Calculated properties

1. Al2Nb4MoW5 (space group Cm): GGA-PBEsol unit cell volume (24 atoms) 385.3 Å³
2. monoclinic C3H5N5 (space group P21/c, monoclinic): r2SCAN+rVV10 volume of the conventional unit cell (Z = 4) 447.2 Å³, volume per atom 8.600 Å³
3. orthorhombic CeFeGe2 (space group Cmcm, orthorhombic): GGA-PBEsol cell volume (Z = 4) 284.9 Å³, volume per atom 17.81 Å³
4. tetragonal SrCe4O9 (space group I-4, tetragonal): r²SCAN cell volume 415.2 Å³, number of atoms in the cell 28
5. rhombohedral Ga5AlP2As4 (space group R3, rhombohedral): HSE volume of the unit cell (hexagonal axes) 794.4 Å³, number of formula units Z 3
6. trigonal YMnCrO6 (space group P-31c, trigonal): r2SCAN+U unit cell volume 202.3 Å³, number of formula units Z 2
7. tetragonal NbPt2Zn3 (space group P4/mmm, tetragonal): HSE12s unit-cell volume 89.28 Å³, number of atoms in the cell 6, volume per atom 14.88 Å³
8. tetragonal Rh2IrZnAl2 (space group P4/mmm, tetragonal): r²SCAN unit cell volume (Z = 1) 79.56 Å³
9. tetragonal CdAl2SnSb4 (space group I-42m, tetragonal): r2SCAN+rVV10 unit cell volume (16 atoms) 505.8 Å³, volume per atom 31.61 Å³
10. tetragonal Cu2InAlSe4 (space group I-4, tetragonal): r²SCAN cell volume V 368.8 Å³, number of formula units Z 2
11. BaGdAgTe3 (space group Cmcm): PBE+U cell volume V (24 atoms) 800.2 Å³, volume per atom 33.34 Å³
12. Ba2AuAl2 (space group R-3m): optB88-vdW unit cell volume (hexagonal axes, Z = 3) 524.6 Å³
13. monoclinic SnGeSSe (space group Pm, monoclinic): rVV10 conventional cell volume 410.5 Å³, number of formula units Z 4
14. cubic TiNbMoIr (space group F-43m, cubic): SevenNet-l3i5 (machine-learned potential) cell volume V 258.7 Å³, number of atoms in the cell 16, volume per atom 16.17 Å³
15. LaMnHfO5 (space group Cc): r2SCAN+U unit cell volume 392.3 Å³, number of formula units Z 4
16. ZrNbTe4 (space group P2/m): r2SCAN+D4 unit-cell volume 174.7 Å³, number of formula units Z 1, volume per atom 29.11 Å³
17. trirutile manganese(II) antimonate: r2SCAN+U unit cell volume (Z = 2) 211.0 Å³
18. tetragonal Pb2VO4 (space group I4/mmm, tetragonal): MACE-MPA-0 (machine-learned potential) unit cell volume (Z = 2) 200.9 Å³, volume per atom 14.35 Å³
19. trigonal LiInNpCl6 (space group P-31c, trigonal): r2SCAN+U cell volume 545.9 Å³, number of atoms in the cell 18
20. tetragonal ordered Ta0.5Nb0.5Pt2Al3 (space group I4/mmm, tetragonal): HSE cell volume V (24 atoms) 365.2 Å³
21. As (space group P-3m1): r2SCAN+rVV10 cell volume V 50.34 Å³, number of atoms in the cell 2
22. trigonal ordered Cs0.5K0.5AgTe (space group P-3m1, trigonal): r2SCAN+rVV10 cell volume V 201.4 Å³, number of atoms in the cell 6
23. trigonal BaMoPO6 (space group P312, trigonal): MACE-MPA-0 (machine-learned potential) unit cell volume (Z = 1) 128.0 Å³
24. monoclinic YSc4N5 (space group C2/m, monoclinic): GGA-PBEsol cell volume 235.7 Å³, number of atoms in the cell 20, volume per atom 11.78 Å³